Computed values

When Na$_2$Ti$_3$O$_7$ (sodium trititanate) in P2$_1$/m is calculated with r2SCAN, the shear modulus of elasticity is 46.4 GPa, the Young's modulus of elasticity is 121 GPa, the Poisson's coefficient ν is 0.31, the density is 3.46 g/cm³, the bulk modulus is 101 GPa and the A^U is 0.69. Experimentally, it has a density of 3.507 g/cm³. We ran r2SCAN on CaNiGe$_2$Si in I4mm and found that its shear modulus of elasticity is 44.0 GPa, its Young's modulus of elasticity is 114 GPa, its Poisson's coefficient ν is 0.30, its density is 5.20 g/cm³, its bulk modulus is 93.3 GPa and its A^U is 0.13.